Calculated properties

r2SCAN+U gives BaFe12O19 (space group P63/mmc) (remark: the highest polar mode's) a zone-center transverse-optic mode frequency ω_TO of 687 1/cm.

Experiment gives NbC (Fm-3m) a zone-centre TO phonon of 17 THz, or 567 cm⁻¹ (zone-centre optical mode, TO and LO not distinguished). vdW-DF3-opt2 predicts that rock-salt niobium monocarbide (space group Fm-3m) has a zone-center transverse-optic mode frequency ω_TO of 532 1/cm.